8H-CdI2 (P3m1); hybrid DFT (HSE06); calculated bandgap: 3.23 eV [measured: CdI2 (phase not stated): band gap = 3.48 eV]
BaRu₂B₂ (I4/mmm, tetragonal); DFT (r2SCAN); average volume per atom: 18.1 A^3/atom